monoclinic Ni(IO3)2 [P2_1, no. 4] by r²SCAN => volume of the unit cell 261.2 Å³, number of formula units Z 2
Ti3Mo3Al4 [Amm2] by PBEsol => conventional cell volume 309.9 Å³, number of atoms in the cell 20
CaF2-type PtAl2 by HISS => unit-cell volume 204.7 Å³, number of atoms in the cell 12, volume per atom 17.05 Å³
monoclinic silver palladium fluoride (AgPdF4) [C2/m, no. 12] by r²SCAN => unit cell volume 177.0 Å³, number of formula units Z 2
trigonal vanadium telluride (VTe2) [P-3m1, no. 164] by LDA (remark: doubtful) => unit cell volume (3 atoms) 68.63 Å³
triclinic intermetallic Ir3Pt2Pd [P-1, no. 2] by HSE06 => volume of the conventional unit cell 86.75 Å³, number of atoms in the cell 6
tetragonal strontium chromium cobalt oxide (Sr2CrCoO6) [P4/mmm, no. 123] by PET-OMat-S (machine-learned potential) => unit cell volume (10 atoms) 115.7 Å³
rhombohedral magnesium scandium gallium oxide (MgScGaO4) [R3m, no. 160] by PBEsol => volume of the conventional unit cell (hexagonal axes, Z = 3) 236.1 Å³